Simulation summary

Zr2PtCo (P21/m); DFT-r2SCAN; unit cell volume: 141.4 Å³; number of formula units Z: 2; volume per atom: 17.68 Å³